Computed values

| crystal | symmetry | functional | sliding barrier ΔE$_{slide}$ [meV Å⁻²] | sliding energy barrier (higher value if there are two interlayer gaps) [meV Å⁻²] |
|---|---|---|---|---|
| BiTaMo2S6 | C2/m | optB86b-vdW | 2.08 | 2.08 |